Simulation summary

With DFT (r2SCAN), we obtain for monoclinic Ag2Mo3O9(SeO3) [P21/c] a conventional cell volume of 1007 Å³, a number of formula units Z of 4 and a volume per atom of 13.99 Å³.

With DFT (r2SCAN), we obtain for tetragonal Nb2CoCu [I4/mmm] a conventional cell volume of 230.4 Å³, a number of atoms in the cell of 16 and a volume per atom of 14.40 Å³.

With AM05, we obtain for orthorhombic VAu2 [Cmcm] a conventional cell volume (12 atoms) of 188.8 Å³.

Calculations on PdAl5F18 [P-1] with DFT (r2SCAN) yield a conventional cell volume of 262.3 Å³ and a number of atoms in the cell of 24.

With DFT (PBE), we obtain for tetragonal NaZnBi [P4/nmm] a conventional cell volume of 161.1 Å³, a number of formula units Z of 2 and a volume per atom of 26.85 Å³.

With DFT (PBE), we obtain for Au3PdCu4Sn4 [Amm2] a conventional cell volume of 439.8 Å³ and a number of atoms in the cell of 24.

With MACE-MPA-0 (machine-learned potential), we obtain for cubic ZrNb [Fd-3m] a conventional cell volume (16 atoms) of 327.8 Å³.

Calculations on monoclinic RbLiPaTe4 [P21/m] with r2SCAN+rVV10 yield a conventional cell volume (Z = 2) of 454.7 Å³.

Calculations on tetragonal GdPb [P4/mmm] with DFT (r2SCAN) yield a conventional cell volume of 56.70 Å³ and a number of atoms in the cell of 2.

Calculations on orthorhombic Al3BAs3Sb [Amm2] with DFT (PBEsol) yield a conventional cell volume (16 atoms) of 348.8 Å³.

Calculations on Al6Ga2Te2Se3S3 [P3m1] with PET-OMat-S+D3(BJ) (machine-learned potential) yield a conventional cell volume (16 atoms) of 393.7 Å³.

With PET-OMat-S (machine-learned potential), we obtain for triclinic Ag4Ga4S6TeSe [P1] a conventional cell volume of 377.7 Å³ and a number of formula units Z of 1.

Calculations on tetragonal MnPt4 [I4/mmm] with DFT (PBE) yield a conventional cell volume of 152.7 Å³ and a number of atoms in the cell of 10.

Calculations on Na2BaCoO4 [I-42m] with r2SCAN+U yield a conventional cell volume (Z = 2) of 236.5 Å³.

With DFT (LDA), we obtain for InSeS [P21/c] a conventional cell volume of 296.9 Å³ and a number of atoms in the cell of 12.

With DFT (LDA), we obtain for tetragonal MgHgSn2As4 [I-4] a conventional cell volume (16 atoms) of 431.6 Å³.

Calculations on hexagonal Ti6Ga2P [P-62m] with DFT (PBEsol) yield a conventional cell volume (9 atoms) of 139.5 Å³.

With DFT (PBEsol), we obtain for cubic Ta3Mo5 [Im-3m] a conventional cell volume of 257.4 Å³ and a number of formula units Z of 2.

Calculations on Mn2PtGe [P4/mmm] with HSE12 yield a conventional cell volume of 62.94 Å³, a number of atoms in the cell of 4 and a volume per atom of 15.73 Å³.

Calculations on monoclinic Sc2NbVO7 [Cm] with DFT (PBEsol) yield a conventional cell volume of 291.2 Å³ and a number of atoms in the cell of 22.

With DFT (PBEsol), we obtain for orthorhombic Mg4Sc4ZnCu [Cmmm] a conventional cell volume (20 atoms) of 411.9 Å³.

With DFT (r2SCAN), we obtain for zircon-type CaCrO4 a conventional cell volume of 331.0 Å³ and a number of formula units Z of 4.

Calculations on In2GeSiO7 [Cm] with DFT (PBEsol) yield a conventional cell volume of 274.7 Å³ and a number of formula units Z of 2.

Calculations on rhombohedral Y2PtSe [R3m] with r2SCAN+rVV10 yield a conventional cell volume (hexagonal axes, Z = 3) of 295.8 Å³.